DFT results

Crystal; Space group; Method; Result
SrSnP; P4/nmm; r2SCAN+rVV10; "volume of the conventional unit cell 169.6 Å³; number of atoms in the cell 6"
LiAg₂F₄; Fd3̄m; LDA; unit-cell volume (56 atoms) 730.3 Å³
scheelite HfGeO₄; -; r2SCAN; volume of the unit cell (Z = 4) 247.9 Å³
Ta₃WVC₅; Imm2; PBEsol; unit cell volume (Z = 2) 208.9 Å³
NiHfON; P2₁/m; r2SCAN; unit cell volume (8 atoms) 83.76 Å³
CsKSr2Bi2; P4mm; PBEsol; cell volume (6 atoms) 279.9 Å³
Ni₂CuPb; Pmmn; mBEEF; "cell volume 108.9 Å³; number of formula units Z 2; volume per atom 13.62 Å³"
Na₂SiO₃; Cmc2₁; MACE-MPA-0 (a learned potential that was trained on PBE), at its own relaxed structure and not DFT's; unit cell volume (24 atoms) 320.6 Å³
LiNi₅; Cmmm; r2SCAN; "cell volume 126.6 Å³; number of atoms in the cell 12"
Hg₃S₂Se; P3m1; Stillinger-Weber (force field); cell volume (Z = 1) 156.4 Å³
Mn5Co; Pmmm; PBEsol; "cell volume V (Z = 1) 61.78 Å³; volume per atom 10.30 Å³"
perovskite MgGeO₃; Pnma; r2SCAN+D3(BJ); "cell volume 181.7 Å³; number of formula units Z 4; volume per atom 9.083 Å³"
Ti₂N; P3̄1m; r2SCAN; "conventional cell volume 109.5 Å³; number of formula units Z 3"
Sc₃Co₆In₂Ga; C2/m; PBEsol; unit cell volume (24 atoms) 331.2 Å³
Rb₄CdF₆; R3̄c; r2SCAN; "unit cell volume (hexagonal axes) 1319 Å³; number of formula units Z 6; volume per atom 19.98 Å³"
GaN; -; PET-OMat-S (machine-learned potential); cell volume (Z = 2) 47.02 Å³